Computed values

When C$_3$BiH$_9$ [P$\bar{1}$, No. 2] is calculated with r²SCAN+SOC, the valence spin splitting is 0.00 meV, the valence spin splitting coefficient α is 0.00 eV Å, the conduction spin splitting is 0.00 meV and the conduction spin splitting coefficient α is 0.00 eV Å.
We ran r²SCAN+SOC on C$_{12}$H$_{22}$N$_2$O$_3$S [Pc, No. 7] and found that its valence spin splitting is 0.00 meV and its conduction spin splitting is 0.00 meV.
We ran r²SCAN+SOC on BaTi$_3$Nb$_4$O$_{17}$ [Cmcm, No. 63] and found that its valence spin splitting is 0.00 meV, its valence spin splitting coefficient α is 0.00 eV Å, its conduction spin splitting is 0.00 meV and its conduction spin splitting coefficient α is 0.00 eV Å.
When GaPSeS$_3$ [P1, No. 1] is calculated with r²SCAN+SOC, the valence spin splitting is 2 meV, the valence spin splitting coefficient α is 0.08 eV Å, the conduction spin splitting is 0.00 meV and the conduction spin splitting coefficient α is 0.06 eV Å.
We ran r²SCAN+SOC on InNbOCl$_4$ [C2, No. 5] and found that its valence spin splitting is 0.00 meV and its conduction spin splitting is 2 meV.
When InVO$_4$-I is calculated with r²SCAN+SOC, the valence spin splitting is 0.00 meV, the valence spin splitting coefficient α is 0.00 eV Å, the conduction spin splitting is 0.00 meV and the conduction spin splitting coefficient α is 0.00 eV Å.
We ran r²SCAN+SOC on Bi(IO$_3$)$_3$ [P2$_1$/c, No. 14] and found that its valence spin splitting is 0.00 meV, its valence spin splitting coefficient α is 0.00 eV Å, its conduction spin splitting is 0.00 meV and its conduction spin splitting coefficient α is 0.00 eV Å.
When CsBi4F13 [I-4] is calculated with r²SCAN+SOC, the valence spin splitting is 14 meV and the conduction spin splitting is 11 meV.
We ran r²SCAN+SOC on Rb$_2$NaPaS$_4$ [P2/m, No. 10] and found that its valence spin splitting is 0.00 meV, its valence spin splitting coefficient α is 0.00 eV Å, its conduction spin splitting is 0.00 meV and its conduction spin splitting coefficient α is 0.00 eV Å.
We ran r²SCAN+SOC on Ba$_3$GeSe$_4$ [Pmn2$_1$, No. 31] and found that its valence spin splitting is 0.00 meV, its conduction spin splitting is 0.00 meV and its conduction spin splitting coefficient α is 0.13 eV Å.
When Sr$_2$GeS$_4$ [Pnma, No. 62] is calculated with r²SCAN+SOC, the valence spin splitting is 0.00 meV, the valence spin splitting coefficient α is 0.00 eV Å, the conduction spin splitting is 0.00 meV and the conduction spin splitting coefficient α is 0.00 eV Å.
We ran r²SCAN+SOC on CeCu2Cl6 [R3] and found that its valence spin splitting is 30 meV and its conduction spin splitting is 2 meV.
We ran r²SCAN+SOC on BaTiTeO$_6$ [P312, No. 149] and found that its valence spin splitting is 5 meV, its valence spin splitting coefficient α is 0.09 eV Å and its conduction spin splitting is 0.00 meV.
We ran r²SCAN+SOC on CsLaTiS4 [P21/m] and found that its valence spin splitting is 0.00 meV, its valence spin splitting coefficient α is 0.00 eV Å, its conduction spin splitting is 0.00 meV and its conduction spin splitting coefficient α is 0.00 eV Å.
When RbIn$_2$Sn$_2$Cl$_7$ [Imm2, No. 44] is calculated with r²SCAN+SOC, the valence spin splitting is 13 meV and the conduction spin splitting is 200 meV.
When CsLiN$_2$H$_4$S$_2$O$_6$ [P$\bar{1}$, No. 2] is calculated with r²SCAN+SOC, the valence spin splitting is 0.00 meV, the valence spin splitting coefficient α is 0.00 eV Å, the conduction spin splitting is 0.00 meV and the conduction spin splitting coefficient α is 0.00 eV Å.
We ran r²SCAN+SOC on C$_8$H$_{10}$N$_4$OS$_2$ [P2$_1$, No. 4] and found that its valence spin splitting is 0.00 meV and its conduction spin splitting is 0.00 meV.
When C13H17NO2S [P-1] is calculated with r²SCAN+SOC, the valence spin splitting is 0.00 meV, the valence spin splitting coefficient α is 0.00 eV Å, the conduction spin splitting is 0.00 meV and the conduction spin splitting coefficient α is 0.00 eV Å.
When Na$_4$PbSi$_2$S$_6$ [C2, No. 5] is calculated with r²SCAN+SOC, the valence spin splitting is 2 meV and the conduction spin splitting is 570 meV.
We ran r²SCAN+SOC on Li3Mg2SbO6 [C2/m] and found that its valence spin splitting is 0.00 meV, its valence spin splitting coefficient α is 0.00 eV Å, its conduction spin splitting is 0.00 meV and its conduction spin splitting coefficient α is 0.00 eV Å.
When Rb2NaAuF6 [I4/m] is calculated with r²SCAN+SOC, the valence spin splitting is 0.00 meV, the valence spin splitting coefficient α is 0.00 eV Å, the conduction spin splitting is 0.00 meV and the conduction spin splitting coefficient α is 0.00 eV Å.
We ran r²SCAN+SOC on C$_{12}$H$_{14}$N$_2$OS [P$\bar{1}$, No. 2] and found that its valence spin splitting is 0.00 meV, its valence spin splitting coefficient α is 0.00 eV Å, its conduction spin splitting is 0.00 meV and its conduction spin splitting coefficient α is 0.00 eV Å.
We ran r²SCAN+SOC on Mg$_3$CdO$_4$ [Pmn2$_1$, No. 31] and found that its valence spin splitting is 0.00 meV and its conduction spin splitting is 0.00 meV.
When LaCuTe$_2$ [P2$_1$/c, No. 14] is calculated with r²SCAN+SOC, the valence spin splitting is 0.00 meV, the valence spin splitting coefficient α is 0.00 eV Å, the conduction spin splitting is 0.00 meV and the conduction spin splitting coefficient α is 0.00 eV Å.
When Ti$_2$FeNiSb$_2$ [R3m, No. 160] is calculated with r²SCAN+SOC, the valence spin splitting is 0.00 meV, the valence spin splitting coefficient α is 0.08 eV Å and the conduction spin splitting is 14 meV.
We ran r²SCAN+SOC on ScRhO$_3$ [P2$_1$/c, No. 14] and found that its valence spin splitting is 0.00 meV, its valence spin splitting coefficient α is 0.00 eV Å, its conduction spin splitting is 0.00 meV and its conduction spin splitting coefficient α is 0.00 eV Å.
When LiCuGeF$_6$ [P$\bar{3}$1c, No. 163] is calculated with r²SCAN+SOC, the valence spin splitting is 0.00 meV, the valence spin splitting coefficient α is 0.00 eV Å, the conduction spin splitting is 0.00 meV and the conduction spin splitting coefficient α is 0.00 eV Å.
When KH$_3$PO$_3$F [P2$_1$/c, No. 14] is calculated with r²SCAN+SOC, the valence spin splitting is 0.00 meV, the valence spin splitting coefficient α is 0.00 eV Å, the conduction spin splitting is 0.00 meV and the conduction spin splitting coefficient α is 0.00 eV Å.
We ran r²SCAN+SOC on LuZn$_3$P$_3$ [P6$_3$/mmc, No. 194] and found that its valence spin splitting is 0.00 meV, its valence spin splitting coefficient α is 0.00 eV Å, its conduction spin splitting is 0.00 meV and its conduction spin splitting coefficient α is 0.00 eV Å.
We ran r²SCAN+SOC on Ca$_8$As$_5$H [I$\bar{4}$, No. 82] and found that its valence spin splitting is 0.00 meV and its conduction spin splitting is 0.00 meV.
When KAg2LaCl6 [R3] is calculated with r²SCAN+SOC, the valence spin splitting is 7 meV and the conduction spin splitting is 0.00 meV.
When CsTaCl$_6$ [C2/c, No. 15] is calculated with r²SCAN+SOC, the valence spin splitting is 0.00 meV, the valence spin splitting coefficient α is 0.00 eV Å, the conduction spin splitting is 0.00 meV and the conduction spin splitting coefficient α is 0.00 eV Å.